r2SCAN meta-GGA run on Pt3MnY2Ge4 in P-4m2 finished: unit cell volume (10 atoms) = 182.8 Å³
SevenNet-0 (machine-learned potential) run on Ir3Ni3Cd8 in C2/m finished: volume of the conventional unit cell = 496.4 Å³, number of formula units Z = 2
DFT (PBEsol) run on Ta5Ti3C4 in P3m1 finished: unit cell volume = 157.3 Å³, number of atoms in the cell = 12
HSE12s run on SnAl4Pt in P4/mmm finished: unit cell volume = 118.2 Å³, number of atoms in the cell = 6, volume per atom = 19.69 Å³
DFT-LDA run on Sn2Tl4FeSc2 in I4/mmm (remark: doubtful) finished: unit cell volume = 400.1 Å³, number of atoms in the cell = 18, volume per atom = 22.23 Å³
r2SCAN meta-GGA run on Pt2IrCeB in P4mm finished: volume of the unit cell (Z = 1) = 79.45 Å³
r2SCAN+rVV10 run on Pt2Ba6HI3 in C2/m finished: cell volume V = 887.0 Å³, number of formula units Z = 2
r2SCAN+rVV10 run on Pt3NiTe8 in C2/m finished: cell volume V (Z = 2) = 585.4 Å³
GFN1-xTB (tight binding) run on SnGeSi4N8 in Pm finished: unit cell volume = 165.0 Å³, number of atoms in the cell = 14, volume per atom = 11.78 Å³
rev-vdW-DF2 run on Sb2IrCoO6 in P4mm finished: volume of the conventional unit cell (Z = 1) = 120.3 Å³, volume per atom = 12.03 Å³
DFT (PBEsol) run on CrMoN2 in Cm finished: cell volume V = 73.39 Å³, number of formula units Z = 2, volume per atom = 9.174 Å³
r2SCAN meta-GGA run on Re4WNbTa4 in I4/mmm finished: conventional cell volume (40 atoms) = 653.2 Å³, volume per atom = 16.33 Å³
PBE+U run on CoCs2SiO4 in Cmc21 finished: volume of the conventional unit cell = 621.8 Å³, number of atoms in the cell = 32, volume per atom = 19.43 Å³
r2SCAN meta-GGA run on Sr4Zr3PbO12 in Im-3m finished: cell volume V = 577.8 Å³, number of formula units Z = 2
PET-OMat-S (machine-learned potential) run on TlSbTe2 in R-3m finished: unit cell volume (hexagonal axes, Z = 3) = 419.9 Å³, volume per atom = 34.99 Å³
r2SCAN meta-GGA run on Pt3RhLa2As4 in P-4m2 finished: unit cell volume = 195.2 Å³, number of formula units Z = 1, volume per atom = 19.52 Å³
DFT (PBE) run on TaBiO4 in Cmmm finished: cell volume V (Z = 2) = 174.5 Å³, volume per atom = 14.54 Å³
DFT (PBEsol) run on B3P2Sb in Imm2 finished: cell volume V = 160.2 Å³, number of atoms in the cell = 12
GFN1-xTB (tight binding) run on Mo2W2S5Se3 in P3m1 (remark: doubtful: it relaxed to a cell whose proportions differ from the given one's by over 8%) finished: unit cell volume (12 atoms) = 215.7 Å³
DFT (PBEsol) run on YAlIn2N4 in R-3m finished: unit cell volume (hexagonal axes, 24 atoms) = 286.9 Å³, volume per atom = 11.95 Å³
r2SCAN meta-GGA run on Pd5Ni3Te in Amm2 finished: unit-cell volume (Z = 2) = 272.7 Å³
MACE-MPA-0 (machine-learned potential) run on Ta2LaNaO6 in Fm-3m finished: volume of the conventional unit cell = 520.8 Å³, number of atoms in the cell = 40
MACE-MPA-0 (machine-learned potential) run on CdPbTe2 in R-3m finished: volume of the unit cell (hexagonal axes, Z = 3) = 382.5 Å³
r2SCAN meta-GGA run on CaH2GeO4 in I-42d finished: volume of the unit cell (Z = 4) = 327.0 Å³
PET-MAD-S 1.6 (machine-learned potential) run on HfBa2O4 in I4/mmm finished: unit cell volume (14 atoms) = 233.6 Å³
rev-vdW-DF2 run on Bi2S3 in R-3m finished: unit cell volume (hexagonal axes) = 391.1 Å³, number of atoms in the cell = 15
PBE+D3(BJ) run on Ag2TeO3 in Pma2 finished: volume of the unit cell (Z = 2) = 177.8 Å³, volume per atom = 14.81 Å³
EAM (force field) run on AgCu2 in P-3m1 finished: unit-cell volume = 84.19 Å³, number of formula units Z = 2
r2SCAN meta-GGA run on InPd4Mn2Sb in R-3m finished: volume of the conventional unit cell (hexagonal axes) = 393.4 Å³, number of atoms in the cell = 24
r2SCAN meta-GGA run on Th2YHO5 in P3m1 finished: volume of the conventional unit cell (9 atoms) = 125.9 Å³
r2SCAN+rVV10 run on Sb4As3S in Pm finished: cell volume = 202.7 Å³, number of atoms in the cell = 8, volume per atom = 25.34 Å³
DFT (PBEsol) run on Na6O2ClBr in Cmmm finished: unit cell volume (20 atoms) = 368.3 Å³, volume per atom = 18.41 Å³